Compound	Space group	System	Functional	Result
monoclinic MgZnSnO4	Cm, monoclinic	neutral Mg vacancy (6-fold site), 28-atom cell	HSE06 hybrid DFT	theoretical gap between filled and empty levels 0.000 eV; net spin moment of the cell 2 μB; largest spin moment on one atom 0.749 μB
FeSi-type RuGe	-	In at the Ru position, 1 in 16	HSE06 hybrid DFT	theoretical gap between filled and empty levels 0.000 eV
SC16 gallium arsenide	-	Ca at the Ga position, 1 in 16	rSCAN	theoretical gap between filled and empty levels 0.000 eV